Task: estimate the r2SCAN result for Au1 Fe2 Ni1 (P4/mmm).
Answer: logarithmic volume derivative of the magnetic moment 0.44 and incompressibility K 177 GPa

Q: What does r2SCAN give for Sr5Sn2Bi (I4/mcm)?
A: The logarithmic volume derivative of the magnetic moment is -0.16 and the incompressibility K is 29.1 GPa.

Task: estimate the r2SCAN result for B6 Co21 Sb2 (Fm-3m).
Answer: logarithmic volume derivative of the magnetic moment 2.25 and incompressibility K 209 GPa

Task: estimate the r2SCAN result for 8H perovskite NaBa$_4$Ru$_3$O$_{12}$.
Answer: logarithmic volume derivative of the magnetic moment 0.45 and incompressibility K 102 GPa

Task: estimate the r2SCAN result for Ni2 Pd1 (I4/mmm).
Answer: logarithmic volume derivative of the magnetic moment 0.48 and incompressibility K 200 GPa

Task: estimate the r2SCAN result for CrMnIrGe (F-43m).
Answer: logarithmic volume derivative of the magnetic moment 1.93 and incompressibility K 135 GPa

Task: estimate the r2SCAN result for LuFe2Si2 (I4/mmm).
Answer: logarithmic volume derivative of the magnetic moment 0.77 and incompressibility K 130 GPa

Task: estimate the r2SCAN result for Ni6 Pd1 Rh1 (P4/mmm).
Answer: logarithmic volume derivative of the magnetic moment 0.50 and incompressibility K 214 GPa